Simulation summary

DFT-PBEsol predicts that BaSrCrO4 (P2_1/m) has a cell volume of 230.6 Å³ and a number of atoms in the cell of 14.
DFT-r2SCAN gives LaCu4As2 (P4_2/mnm) a volume of the conventional unit cell (Z = 2) of 229.5 Å³ and a volume per atom of 16.39 Å³.
DFT-r2SCAN gives Pd2Ag5 (C2/m) a unit cell volume (14 atoms) of 231.5 Å³ and a volume per atom of 16.54 Å³.
SevenNet-l3i5 (machine-learned potential) predicts that lithium niobate-type zinc metagermanate has a cell volume V (hexagonal axes, 30 atoms) of 298.8 Å³.